{"formula": "Ag₆ZnSb", "sg": "P4/mmm", "xc": "DFT (r2SCAN)", "reflectivity at 450 nm [%]": 57, "reflectivity at 550 nm [%]": 71, "reflectivity at 633 nm [%]": 78, "reflectivity at 650 nm [%]": 79}
{"formula": "α-quartz GeO₂", "case": "-0.8% [11̄00] uniaxial strain", "xc": "DFT (r2SCAN)", "total energy per atom referenced to zero strain [meV/atom]": 0.140, "uniaxial stress (tension positive) [GPa]": -0.409}